Calculations on Cd2Si2PSbAs2 [C2] with HSE yield a cell volume V of 394.8 Å³ and a number of formula units Z of 2. Calculations on monoclinic ZrHfS2Se2 [P2/m] with PET-MAD-S 1.6+D3(BJ) (machine-learned potential) yield a cell volume V of 145.0 Å³, a number of atoms in the cell of 6 and a volume per atom of 24.16 Å³. With r²SCAN, we obtain for IrRuRh4Ni2Al8 [Imm2] a cell volume V (Z = 2) of 413.7 Å³. With vdW-DF2, we obtain for SnGeSe4 [C2] (remark: doubtful: it relaxed to a cell whose proportions differ from the given one's by over 8%) a cell volume V (12 atoms) of 391.2 Å³ and a volume per atom of 32.60 Å³. With rev-vdW-DF2, we obtain for trigonal MoTaS4 [P3m1] a cell volume V (Z = 1) of 112.0 Å³ and a volume per atom of 18.66 Å³. With r²SCAN, we obtain for Li5BiO [P21] a cell volume V (Z = 6) of 650.2 Å³. Calculations on orthorhombic SnCa3H2 [Cmcm] with r²SCAN yield a cell volume V (Z = 4) of 526.3 Å³. Calculations on orthorhombic Ir4AgNi2 [Imm2] with r²SCAN yield a cell volume V of 192.6 Å³, a number of atoms in the cell of 14 and a volume per atom of 13.76 Å³. Calculations on orthorhombic VSe [Cmcm] with MACE-MPA-0 (machine-learned potential) (remark: doubtful: it relaxed to a cell whose proportions differ from the given one's by over 8%) yield a cell volume V of 143.4 Å³, a number of atoms in the cell of 8 and a volume per atom of 17.93 Å³. Calculations on Sr2PtH4 [I4/mmm] with optB88-vdW yield a cell volume V of 207.1 Å³, a number of formula units Z of 2 and a volume per atom of 14.79 Å³. With PET-OMat-S (machine-learned potential), we obtain for PdPtNi8 [P4/m] a cell volume V (10 atoms) of 118.0 Å³ and a volume per atom of 11.80 Å³. With optB86b-vdW, we obtain for monoclinic HfTe3 [P2_1/m] a cell volume V of 230.1 Å³ and a number of atoms in the cell of 8. Calculations on orthorhombic Be3Mg2S4Se [Imm2] with r²SCAN yield a cell volume V (20 atoms) of 360.8 Å³. Calculations on rhombohedral ZnMgSe2 [R-3m] with PET-OMat-S+D3(BJ) (machine-learned potential) yield a cell volume V (hexagonal axes) of 231.9 Å³, a number of formula units Z of 3 and a volume per atom of 19.33 Å³. Calculations on orthorhombic TiHfSi4 [Amm2] with GGA-PBE yield a cell volume V of 184.6 Å³ and a number of formula units Z of 2. Calculations on cubic Ga2Zn [Fm-3m] with PET-OMAD-S (machine-learned potential) yield a cell volume V (Z = 4) of 215.4 Å³.